DFT results

When LiAuI$_{4}$ in P2$_{1}$/c is calculated with r2SCAN+rVV10, the m$_{dh}$* is 3.5 m₀, the 300 K effective density of valence-band states N$_{V}$ is 1.7e+20 cm⁻³ and the energy separation between the two highest valence bands is 0.00 eV.
We ran r2SCAN+rVV10 on Ba(H2Se)(SeH)2 in Pmc21 and found that its m$_{dh}$* is 2.8 m₀, its 300 K effective density of valence-band states N$_{V}$ is 1.2e+20 cm⁻³ and its energy separation between the two highest valence bands is 0.00 eV.
When In$_{2}$Te$_{5}$(II) is calculated with r2SCAN+rVV10, the m$_{dh}$* is 1.7 m₀, the 300 K effective density of valence-band states N$_{V}$ is 5.4e+19 cm⁻³ and the energy separation between the two highest valence bands is 0.00 eV.